DFT results

At the r²SCAN level, ordered Ag2Se0.5S0.5 (P4mm, no. 99) shows a computed volume deformation potential of the band gap aV of 5.83 eV and a computed derivative of the smallest direct gap with respect to ln V of 1.93 eV.